Crystal  Space group  Functional  Result
Fe2SnP  #59  r2SCAN meta-GGA  plasma frequency ωp 2.97 eV; RMS Fermi velocity 3.22 ×10⁵ m/s; ρ0λ product 19.7 ×10⁻¹⁶ Ω m²; ωp,min 2.33 eV; largest intraband plasma frequency 3.70 eV; ρ × λ (best axis) 13.1 ×10⁻¹⁶ Ω m²
PbB5O7F3  #36  r2SCAN meta-GGA  formation energy per atom -2.63 eV/atom
BaRh6Si4  P-6m2  r2SCAN meta-GGA  unscreened plasma energy of the conduction electrons 3.09 eV; smallest principal Drude plasma energy ħω_p 2.97 eV; lowest plasmon energy 20.47 eV; solar-weighted absorptance of an optically thick sample 45 %; T_vis of a 10 nm film 20 %; spectral width of the indefinite-permittivity range 0.00 eV
K2ZnPu3O12  #2  r²SCAN+U  ΔE_hull 132 meV per atom; mass density 5.74 g/cm3